Task: estimate the r2SCAN result for Sc₁₂AgAl₃ intermetallic (P4/mmm, #123).
Answer: shear modulus 36.7 GPa, Young's modulus 92.5 GPa, Poisson ratio 0.26, density 3.45 g/cm³, hydrostatic bulk modulus 64.8 GPa and universal anisotropy index 0.31

Q: What does r2SCAN+U+rVV10 give for NiOHCl (R3m, #160)?
A: The nearest neighbours (O–H) is 0.97 Å, the nearest neighbours (Ni–O) is 2.08 Å and the nearest neighbours (Ni–Cl) is 2.41 Å.

Task: estimate the r2SCAN+rVV10 result for KLi2Br3 (Immm).
Answer: energy above hull 17 meV/atom, cohesive energy 3.24 eV/atom and density 3.15 g/cm³

Q: What does HISS+SOC give for ZnGa2Se3S (Cm)?
A: The calculated band gap is 2.62 eV.

Q: What does r2SCAN+rVV10 shifted to the HSE06 gap give for K₄SI₂ (I4/mmm, #139)?
A: The refractive index at long wavelengths is 1.69, the electronic permittivity is 2.84, the refractive index at 589 nm is 1.75, the birefringence at long wavelengths is 0.008, the birefringence at 589 nm is 0.004 and the onset of direct absorption at 1 per μm is 2.62 eV.

Q: What does r2SCAN and r2SCAN+rVV10 give for Cu3NbTe3S (R3m) (remark: signs depend on the cell's orientation)?
A: The Pockels coefficient (r22) is -1.72 pm/V, the Pockels coefficient (r33) is 0.42 pm/V, the Pockels coefficient (r51) is -0.36 pm/V and the Pockels coefficient (r13) is 0.04 pm/V.

Q: What does HSE06 give for SrCeInBr₆ (strontium cerium indium bromide) (P3̄1c, #163)?
A: The calculated least direct gap is 3.97 eV.

Task: estimate the r2SCAN+rVV10 result for P-3m1 PdTe2(0001) on P4/nmm LaSF(001).
Answer: shortest distance across 3.35 Å and interface dipole -0.0193 eV